First-principles data

| compound | method | remark | r²SCAN barrier height ΔE‡ for dissociating adsorbed H2 [eV] | DFT-r2SCAN transition-state energy for bond cleavage in H2 [eV] | E_ads(dissociated H2, adjacent fragments, r2SCAN) [eV] |
|---|---|---|---|---|---|
| (112) D022 titanium trialuminide surface | r2SCAN | on (112), next to Ti | 0.26 | -0.30 | -1.08 |